crystal & symmetry & functional & result \\
\hline
CuCr$_{2}$S$_{4}$ & Fd-3m, cubic & r2SCAN & imaginary dielectric function ε$_{2}$ (interband only) at 0.5 eV 36; imaginary dielectric function ε$_{2}$ (interband only) at 0.75 eV 8.5; imaginary dielectric function ε$_{2}$ (interband only) at 1 eV 3.1; imaginary dielectric function ε$_{2}$ (interband only) at 1.25 eV 3.3; imaginary dielectric function ε$_{2}$ (interband only) at 1.5 eV 3.4; imaginary dielectric function ε$_{2}$ (interband only) at 2 eV 6.3 \\
Sr$_{2}$Pd$_{3}$AuSn$_{4}$ & P-4m2, tetragonal & r2SCAN & imaginary dielectric function ε$_{2}$ (interband only) at 0.5 eV 74; imaginary dielectric function ε$_{2}$ (interband only) at 0.75 eV 40; imaginary dielectric function ε$_{2}$ (interband only) at 1 eV 28; imaginary dielectric function ε$_{2}$ (interband only) at 1.25 eV 24; imaginary dielectric function ε$_{2}$ (interband only) at 1.5 eV 19; imaginary dielectric function ε$_{2}$ (interband only) at 2 eV 9.4 \\
WMo$_{2}$ & Cmcm, orthorhombic & r2SCAN & imaginary dielectric function ε$_{2}$ (interband only) at 3 eV 24; imaginary dielectric function ε$_{2}$ (interband only) at 5 eV 28 \\
Ti$_{2}$Ir & I4/mmm, tetragonal & r2SCAN & imaginary dielectric function ε$_{2}$ (interband only) at 0.5 eV 33; imaginary dielectric function ε$_{2}$ (interband only) at 0.75 eV 41; imaginary dielectric function ε$_{2}$ (interband only) at 1 eV 36; imaginary dielectric function ε$_{2}$ (interband only) at 1.25 eV 35; imaginary dielectric function ε$_{2}$ (interband only) at 1.5 eV 30; imaginary dielectric function ε$_{2}$ (interband only) at 2 eV 33 \\
La2Rh2AsPO2 & P4mm & r2SCAN & imaginary dielectric function ε$_{2}$ (interband only) at 3 eV 10; imaginary dielectric function ε$_{2}$ (interband only) at 5 eV 5.8 \\
Y$_{3}$Ni$_{2}$Ga$_{7}$ & Cmmm, orthorhombic & r2SCAN & imaginary dielectric function ε$_{2}$ (interband only) at 3 eV 13; imaginary dielectric function ε$_{2}$ (interband only) at 5 eV 8.9 \\
NbMo$_{2}$Ge$_{6}$ & C222, orthorhombic & r2SCAN & imaginary dielectric function ε$_{2}$ (interband only) at 3 eV 24; imaginary dielectric function ε$_{2}$ (interband only) at 5 eV 19 \\
Pd7Au5 & C2/m & r2SCAN & imaginary dielectric function ε$_{2}$ (interband only) at 3 eV 10; imaginary dielectric function ε$_{2}$ (interband only) at 5 eV 5.1 \\
Ho2Sb5 & P21/m & r2SCAN+rVV10 & imaginary dielectric function ε$_{2}$ (interband only) at 0.5 eV 41; imaginary dielectric function ε$_{2}$ (interband only) at 0.75 eV 38; imaginary dielectric function ε$_{2}$ (interband only) at 1 eV 34; imaginary dielectric function ε$_{2}$ (interband only) at 1.25 eV 33; imaginary dielectric function ε$_{2}$ (interband only) at 1.5 eV 28; imaginary dielectric function ε$_{2}$ (interband only) at 2 eV 24 \\
Ti$_{3}$MoIr$_{2}$ & P4/mmm, tetragonal & r2SCAN & imaginary dielectric function ε$_{2}$ (interband only) at 0.5 eV 59; imaginary dielectric function ε$_{2}$ (interband only) at 0.75 eV 48; imaginary dielectric function ε$_{2}$ (interband only) at 1 eV 45; imaginary dielectric function ε$_{2}$ (interband only) at 1.25 eV 45; imaginary dielectric function ε$_{2}$ (interband only) at 1.5 eV 45; imaginary dielectric function ε$_{2}$ (interband only) at 2 eV 30 \\
V$_{2}$Zn & Fmmm, orthorhombic & r2SCAN & imaginary dielectric function ε$_{2}$ (interband only) at 3 eV 21; imaginary dielectric function ε$_{2}$ (interband only) at 5 eV 7.9 \\
Y8Te4Se3S & R-3m & r2SCAN+rVV10 & imaginary dielectric function ε$_{2}$ (interband only) at 0.5 eV 68; imaginary dielectric function ε$_{2}$ (interband only) at 0.75 eV 25; imaginary dielectric function ε$_{2}$ (interband only) at 1 eV 18; imaginary dielectric function ε$_{2}$ (interband only) at 1.25 eV 12; imaginary dielectric function ε$_{2}$ (interband only) at 1.5 eV 14; imaginary dielectric function ε$_{2}$ (interband only) at 2 eV 9.4 \\
Ca2Cu4Ga3 & Cmce & r2SCAN & imaginary dielectric function ε$_{2}$ (interband only) at 0.5 eV 98; imaginary dielectric function ε$_{2}$ (interband only) at 0.75 eV 67; imaginary dielectric function ε$_{2}$ (interband only) at 1 eV 53; imaginary dielectric function ε$_{2}$ (interband only) at 1.25 eV 38; imaginary dielectric function ε$_{2}$ (interband only) at 1.5 eV 25; imaginary dielectric function ε$_{2}$ (interband only) at 2 eV 12 \\
TiV$_{4}$Mo$_{3}$ & P4/mmm, tetragonal & r2SCAN & imaginary dielectric function ε$_{2}$ (interband only) at 0.5 eV 72; imaginary dielectric function ε$_{2}$ (interband only) at 0.75 eV 53; imaginary dielectric function ε$_{2}$ (interband only) at 1 eV 37; imaginary dielectric function ε$_{2}$ (interband only) at 1.25 eV 30; imaginary dielectric function ε$_{2}$ (interband only) at 1.5 eV 25; imaginary dielectric function ε$_{2}$ (interband only) at 2 eV 27 \\
Sr$_{2}$PtCu$_{3}$Sn$_{4}$ & P-4m2, tetragonal & r2SCAN & imaginary dielectric function ε$_{2}$ (interband only) at 3 eV 8.6; imaginary dielectric function ε$_{2}$ (interband only) at 5 eV 6.7 \\
CaY5In6 & Immm & r2SCAN & imaginary dielectric function ε$_{2}$ (interband only) at 0.5 eV 15; imaginary dielectric function ε$_{2}$ (interband only) at 0.75 eV 19; imaginary dielectric function ε$_{2}$ (interband only) at 1 eV 37; imaginary dielectric function ε$_{2}$ (interband only) at 1.25 eV 37; imaginary dielectric function ε$_{2}$ (interband only) at 1.5 eV 30; imaginary dielectric function ε$_{2}$ (interband only) at 2 eV 26 \\